We ran r2SCAN on CaZr2Ni2 (space group I4/mmm, no. 139) and found that its volume of the conventional unit cell (10 atoms) is 201.8 Å³.
We ran PET-MAD-S 1.6 (machine-learned potential) on PbCl2 (space group P42/mnm, no. 136) and found that its volume of the conventional unit cell is 202.3 Å³ and its number of atoms in the cell is 6.
We ran HSE06 on Mo13O33 (space group C2, no. 5) and found that its volume of the conventional unit cell is 1200 Å³ and its number of atoms in the cell is 92.
We ran r2SCAN+rVV10 on RbAuI2Br (space group C2/m, no. 12) and found that its volume of the conventional unit cell (Z = 4) is 738.6 Å³.
We ran r2SCAN+rVV10 on BaGaBi3 (space group Pmn21, no. 31) and found that its volume of the conventional unit cell is 333.7 Å³, its number of formula units Z is 2 and its volume per atom is 33.37 Å³.
When SrAl5 (space group P6/mmm) is calculated with r2SCAN+rVV10, the volume of the conventional unit cell (Z = 1) is 123.2 Å³.
When BaPd (space group Cmcm) is calculated with r2SCAN, the volume of the conventional unit cell (Z = 4) is 245.1 Å³.
We ran PET-OMat-S (machine-learned potential) on Ag2Cu2Zn (space group R-3m, no. 166) and found that its volume of the conventional unit cell (hexagonal axes) is 223.1 Å³, its number of atoms in the cell is 15 and its volume per atom is 14.88 Å³.
When Ba2MgP2 (space group Ibam) is calculated with PBE, the volume of the conventional unit cell is 603.4 Å³, the number of formula units Z is 4 and the volume per atom is 30.17 Å³.
We ran optB88-vdW on Hf3SnSe8 (space group P-3m1, no. 164) and found that its volume of the conventional unit cell is 315.3 Å³ and its number of formula units Z is 1.
We ran PBEsol on Li2ClBr (space group I-42d, no. 122) and found that its volume of the conventional unit cell is 355.6 Å³ and its number of formula units Z is 4.
We ran PET-MAD-S 1.6 (machine-learned potential) on Tl3AsSe3 (space group R3m, no. 160) and found that its volume of the conventional unit cell (hexagonal axes) is 640.0 Å³ and its number of formula units Z is 3.
We ran PBE on GeSi3 (space group Pmn21, no. 31) and found that its volume of the conventional unit cell is 170.2 Å³, its number of formula units Z is 2 and its volume per atom is 21.27 Å³.
When Ca4IrRhAg2N2 (space group I4/mmm, no. 139) is calculated with SOGGA11, the volume of the conventional unit cell is 403.6 Å³ and the number of formula units Z is 2.
When CsRbMg2Sb2 (space group P4mm, no. 99) is calculated with PBEsol, the volume of the conventional unit cell is 206.6 Å³ and the number of formula units Z is 1.
When C2H6Zn (space group P21/c, no. 14) is calculated with PET-OMAD-S+D3(BJ) (machine-learned potential), the volume of the conventional unit cell is 156.1 Å³, the number of atoms in the cell is 18 and the volume per atom is 8.673 Å³.